Simulation summary

| Crystal | Space group | Theory | Remark | Result |
|---|---|---|---|---|
| InAl6Sb3As4 | C2/m, no. 12 | PET-MAD-S 1.6 (machine-learned potential) | - | volume of the conventional unit cell (Z = 2) 593.1 Å³ |
| Ga3Sb3Te4Se2 | P-1, no. 2 | MACE-MPA-0 (machine-learned potential) | - | cell volume 345.7 Å³; number of atoms in the cell 12 |
| BaCu2TiS3Se | P1, no. 1 | GGA-PBEsol | - | unit-cell volume (Z = 1) 180.3 Å³ |
| CrCoCuPb | F-43m, no. 216 | GGA-PBE | doubtful | unit cell volume 243.7 Å³; number of formula units Z 4; volume per atom 15.23 Å³ |
| Cs2H2FCl3 | Fmm2, no. 42 | vdW-DF3-opt2 | - | cell volume (Z = 4) 860.4 Å³ |
| RbSrHoBr6 | P-31c | r²SCAN+rVV10 | - | cell volume V 693.7 Å³; number of formula units Z 2; volume per atom 38.54 Å³ |
| B2 thorium monoselenide | - | r²SCAN+SOC | - | cell volume V 49.20 Å³; number of atoms in the cell 2 |
| Y4Cu4O4Se3S | I4mm, no. 107 | MACE-MPA-0+D3(BJ) (machine-learned potential) | - | unit-cell volume 504.7 Å³; number of formula units Z 2 |
| Pt2IrAg | Pmmm, no. 47 | r²SCAN | - | unit cell volume (4 atoms) 61.57 Å³ |
| MgZrRuRh | F-43m, no. 216 | SevenNet-0 (machine-learned potential) | - | unit cell volume 263.3 Å³; number of atoms in the cell 16; volume per atom 16.46 Å³ |
| OsAl6 | Cmcm, no. 63 | r²SCAN | - | volume of the unit cell 436.2 Å³; number of formula units Z 4 |
| C15H16N2OS | P21 | r²SCAN+rVV10 | - | cell volume 646.8 Å³; number of atoms in the cell 70 |
| SrCa2LaNi | P4/mmm, no. 123 | GGA-PBEsol | - | cell volume V 173.3 Å³; number of atoms in the cell 5 |
| AlWCN | P3m1, no. 156 | PET-OMat-S (machine-learned potential) | - | unit cell volume (Z = 1) 47.75 Å³; volume per atom 11.94 Å³ |
| Mg4Sc5Al | P4/mmm | r²SCAN | - | cell volume (Z = 1) 223.9 Å³ |
| double perovskite Ca2InNbO6 | - | revPBE+D3 | - | volume of the unit cell (Z = 2) 251.2 Å³ |
| Ba3CdO4 | Cmmm | PBEsol+D3 | - | unit cell volume 297.2 Å³; number of formula units Z 2; volume per atom 18.57 Å³ |
| Co4GaAl2Sn | Pmmm, no. 47 | r²SCAN+rVV10 | - | conventional cell volume 98.37 Å³; number of formula units Z 1 |
| dicopper antimonide | P4/nmm, no. 129 | PET-MAD (a learned potential that was trained on r²SCAN), at its own relaxed structure and not DFT's | - | conventional cell volume 96.84 Å³; number of atoms in the cell 6; volume per atom 16.14 Å³ |
| PbSiO4 | I-4, no. 82 | PET-MAD-S 1.6 (machine-learned potential) | - | unit cell volume 215.1 Å³; number of atoms in the cell 12 |
| ordered CaMg0.5Zn1.5 | R-3m, no. 166 | AM05 | - | cell volume (hexagonal axes, 18 atoms) 365.3 Å³; volume per atom 20.29 Å³ |
| TaWSiC3 | Cm, no. 8 | HSE06 | - | unit cell volume (12 atoms) 147.4 Å³ |
| AlB3N2P2 | P3m1 | PBE+D3(BJ) | - | volume of the conventional unit cell (8 atoms) 90.89 Å³ |
| BiSbSe3 | Cm, no. 8 | rev-vdW-DF2 | - | conventional cell volume (30 atoms) 865.1 Å³; volume per atom 28.84 Å³ |
| stannite-type Cu2HgSnSe4 | - | optPBE-vdW | - | unit cell volume (16 atoms) 417.2 Å³; volume per atom 26.08 Å³ |
| La4ZnCdAs8 | I-42m, no. 121 | PET-OMat-S (machine-learned potential) | - | conventional cell volume 698.5 Å³; number of atoms in the cell 28 |
| carbon disulfide | Cmce, no. 64 | LDA | - | unit cell volume 261.9 Å³; number of formula units Z 4 |
| In2PN | R3m, no. 160 | r²SCAN | - | unit cell volume (hexagonal axes) 244.8 Å³; number of atoms in the cell 12; volume per atom 20.40 Å³ |
| ordered CaS0.5Se0.5 | P-6m2, no. 187 | PBE+D3(BJ) | - | unit cell volume (4 atoms) 117.4 Å³ |
| Cr3Si4O12 | P-1, no. 2 | r²SCAN+U+rVV10 | - | cell volume (19 atoms) 222.1 Å³ |
| PtCoGeSi | Pm, no. 6 | PET-OMat-S (machine-learned potential) | - | unit cell volume (Z = 2) 113.7 Å³ |
| Mg2Ge2P3Sb | C2, no. 5 | GGA-PBEsol | - | unit cell volume 381.9 Å³; number of formula units Z 2; volume per atom 23.87 Å³ |